DFT results

According to r2SCAN, Zr4AuC3 in P63/mmc (remark: metallic, and in good metals electrons carry most of the heat) has a bulk/shear modulus ratio of 2.05, a longitudinal speed of sound of 6.00 km s⁻¹, a shear sound velocity of 3.26 km s⁻¹, an average sound velocity of 3.64 km s⁻¹, a θ_Debye of 439 K and an amorphous limit of the lattice thermal conductivity of 1.1 W/(m K). At the r2SCAN level, Y2RhSb in P21/m, No. 11 shows a Fermi-level density of states of 0.20 per eV per atom.